{"formula": "NaNbO3", "sg": "Pm-3m", "xc": "DFT-PBE", "volume of the conventional unit cell [Å³]": 63.12, "number of atoms in the cell": 5}
{"formula": "Ir1 Ni1 Si2", "sg": "No. 31", "xc": "DFT-r2SCAN", "volume of the conventional unit cell [Å³]": 105.9, "number of atoms in the cell": 8}
{"formula": "Cs2 P3", "sg": "No. 69", "xc": "DFT-PBEsol", "volume of the conventional unit cell [Å³]": 1387, "number of atoms in the cell": 40, "volume per atom [Å³]": 34.68}
{"formula": "In4 Pt1 Y1", "sg": "No. 63", "xc": "DFT-r2SCAN", "volume of the conventional unit cell [Å³]": 553.0, "number of atoms in the cell": 24, "volume per atom [Å³]": 23.04}
{"formula": "Au1 Hg1 K1 S2", "sg": "No. 13", "xc": "r²SCAN+rVV10", "volume of the conventional unit cell (10 atoms) [Å³]": 256.6, "volume per atom [Å³]": 25.66}
{"formula": "C5 Ti4 V1", "sg": "No. 87", "xc": "DFT-r2SCAN", "volume of the conventional unit cell [Å³]": 197.0, "number of formula units Z": 2}
{"formula": "CdZnSnGeN4", "sg": "Pc", "xc": "r²SCAN+rVV10", "volume of the conventional unit cell [Å³]": 211.0, "number of atoms in the cell": 16}
{"formula": "inverse perovskite potassium auride oxide", "xc": "DFT-PBE", "volume of the conventional unit cell [Å³]": 151.5, "number of atoms in the cell": 5, "volume per atom [Å³]": 30.31}
{"formula": "Ag3 Zr1", "sg": "No. 221", "xc": "DFT-r2SCAN", "volume of the conventional unit cell (Z = 1) [Å³]": 76.06}
{"formula": "Hf1 Si2 Ta2", "sg": "No. 127", "xc": "MACE-MPA-0 (machine-learned potential)", "volume of the conventional unit cell [Å³]": 161.7, "number of atoms in the cell": 10}
{"formula": "Ge1 S6 Sn2", "sg": "No. 148", "xc": "rev-vdW-DF2", "volume of the conventional unit cell (hexagonal axes) [Å³]": 591.1, "number of formula units Z": 3}
{"formula": "S3 Se1 Sn1 Sr3", "sg": "No. 221", "xc": "DFT-r2SCAN", "volume of the conventional unit cell [Å³]": 221.8, "number of atoms in the cell": 8}